DFT results

Mg3FeO4 (space group C2/m) was studied in r²SCAN+U, where its occupation n_3d per Fe atom equals 6.2, its mean energy of the filled iron 3d states measured from the valence band edge equals -3.38 eV, its occupation n_2p per O atom equals 5.5 and its mean energy of the filled oxygen 2p states measured from the valence band edge equals -3.90 eV.

Within r²SCAN+rVV10, PdPuI6 (space group C2/m, #12) is found to have an atomic volume of 39 Å³ per atom.

Within r²SCAN, MgUB2O7 (space group Pbcm, #57) is found to have a phonon cutoff frequency of 1518 1/cm, a centroid of the phonon DOS of 514 1/cm, a Debye temperature from the mean phonon frequency of 986 K, a largest phonon DOS gap of 156 1/cm, a ZPVE of 95.6 meV per atom and a specific heat capacity at constant volume cV (T = 298 K) of 0.446 J g⁻¹ K⁻¹.

Within HISS, PtTiCu2 (space group Cmmm, #65) is found to have a frequency of the lowest Γ-point optical mode (negative values denote imaginary frequencies) of 105.1 1/cm.

Holes in ordered Cd0.2Zn0.8Te (space group P3m1, #156) was studied in r²SCAN + SOC, where its thermoelectric power at 600 K and a carrier density of 1e+18 cm⁻³ equals 431 μV/K, its thermoelectric power at 600 K and a carrier density of 1e+19 cm⁻³ equals 240 μV/K and its thermoelectric power at 600 K and a carrier density of 1e+20 cm⁻³ equals 109 μV/K.

Within r²SCAN, MgZn2O3 (space group P3m1) is found to have an atomic volume of 12 Å³ per atom.

Within r²SCAN, YCrPt6 (space group P4/mmm) is found to have a modulus of the Cr atomic spin moment with SO coupling of 3.22 μB.

NaAgF2 (space group P2_1/m, #11) was studied in HSE06, where its calculated E_gap equals 2.5 eV.